| formula | symmetry | theory | result |
|---|---|---|---|
| SnTlLiBr₄ | P2₁/m, #11 | r²SCAN+rVV10 | mean Bader basin volume (Li) 3.6 Å³; mean Bader basin volume (Tl) 32.0 Å³; mean Bader basin volume (Sn) 24.4 Å³; mean Bader basin volume (Br) 37.4 Å³ |
| HoCoSi2 | Cmcm | r2SCAN meta-GGA | mean Bader basin volume (Ho) 15.3 Å³; mean Bader basin volume (Co) 14.7 Å³; mean Bader basin volume (Si) 16.7 Å³ |
| LaRhTe | P3m1 | r2SCAN meta-GGA | mean Bader basin volume (La) 22.0 Å³; mean Bader basin volume (Rh) 23.7 Å³; mean Bader basin volume (Te) 28.1 Å³ |
| Al₃Pd₂Ca | P6/mmm, #191 | r2SCAN meta-GGA | mean Bader basin volume (Ca) 13.6 Å³; mean Bader basin volume (Pd) 28.7 Å³; mean Bader basin volume (Al) 12.1 Å³ |
| ZrK₂As₂S₆ | P-3, #147 | r²SCAN+rVV10 | mean Bader basin volume (K) 21.0 Å³; mean Bader basin volume (Zr) 12.7 Å³; mean Bader basin volume (As) 19.3 Å³; mean Bader basin volume (S) 30.9 Å³ |
| Pt₆MnGe | P4/mmm, #123 | r2SCAN meta-GGA | mean Bader basin volume (Mn) 9.6 Å³; mean Bader basin volume (Pt) 16.5 Å³; mean Bader basin volume (Ge) 12.0 Å³ |
| BaRuAs | P4/nmm | r²SCAN+rVV10 | mean Bader basin volume (Ba) 41.1 Å³; mean Bader basin volume (Ru) 18.0 Å³; mean Bader basin volume (As) 26.4 Å³ |
| Ni₄La₁₁Ge₆ | C2/m, #12 | r2SCAN meta-GGA | mean Bader basin volume (La) 25.7 Å³; mean Bader basin volume (Ni) 18.6 Å³; mean Bader basin volume (Ge) 32.9 Å³ |